Computed values

trigonal ordered Hg0.5Cd0.5Se [P3m1, No. 156] by GW (G0W0 from HSE06) -> calculated band-gap energy 0.81 eV
orthorhombic LaRh2Sb [Pnma, No. 62] by DFT-r2SCAN -> formation energy -0.86 eV per atom
orthorhombic BaLiTe3Y [Cmcm, No. 63], (011) surface plane by r2SCAN+rVV10 -> surface IP 5.04 eV
monoclinic Al2Ge2PSr2 [C2/m, No. 12] by DFT-r2SCAN -> average QTAIM charge of Sr 1.42 e, average QTAIM charge of Al 1.74 e, average QTAIM charge of Ge -2.10 e, average QTAIM charge of P -2.13 e